First-principles data

NbRhBe4 [Cmmm] by r2SCAN meta-GGA → unit-cell volume 128.6 Å³, number of atoms in the cell 12
C24H12Cl4O8S8 [C2/m] by r2SCAN+rVV10 → unit cell volume 1408 Å³, number of formula units Z 2, volume per atom 12.57 Å³